First-principles data

Calculations on LiInI4 (P2_1/c) with r²SCAN+rVV10 yield a hole eff. mass (b direction) of 1.2 m0, a m* of holes at 4° from the a-axis of 3.3 m0 and a hole effective mass mh* at 4° from the (001) normal of 5.6 m0.

With r²SCAN, we obtain for Sr2CuNpO6 (C2/m) a hole eff. mass (b direction) of 1.3 m0 and a mh* along c of 1.8 m0.

Calculations on Rb3K2CuSb2 (R-3m) with r²SCAN+rVV10 yield a mh* (ab plane) of 3.1 m0 and a mh* along c of 1.4 m0.

With r²SCAN+U+rVV10, we obtain for Li2MnNpCl8 (P2/m) a hole eff. mass (b direction) of 2.7 m0 and an effective mass of holes in the [101] direction of 12 m0.

With r²SCAN, we obtain for GeSi7O16 (P3_121) a mh* (ab plane) of 35 m0 and a mh* along c of 7.2 m0.

With r²SCAN, we obtain for La3Ta2O2N5 (I4/mmm) a mh* (ab plane) of 0.66 m0.

With r²SCAN, we obtain for LiPmGeO4 (Pbcn) an effective hole mass parallel to a of 2.4 m0, a mh* along c of 2.6 m0 and a hole eff. mass (b direction) of 27 m0.

With r²SCAN, we obtain for DyTm2N3 (P-3m1) a mh* (ab plane) of 0.47 m0 and a mh* along c of 0.49 m0.